First-principles data

Fe2 Pd5 in C2/c, monoclinic, -0.8% axial strain in the [010] direction
functional: PBEsol
DOS near E<sub>F</sub> (about ±0.4 eV): 0.856 states/eV per atom
spin polarisation in the vicinity of the Fermi level: -54.76 %
largest atomic spin magnetic moment: 3.125 Bohr magnetons
E<sub>strained</sub> − E<sub>unstrained</sub>: 0.505 meV atom⁻¹
applied uniaxial stress (σ > 0 for tension): -1.594 GPa

Ta<sub>3</sub>AlC<sub>2</sub> MAX phase
functional: r2SCAN
average frequency weighted by the Ta partial VDOS: 160 cm-1
average frequency weighted by the Al partial VDOS: 260 cm-1
average frequency weighted by the C partial VDOS: 646 cm-1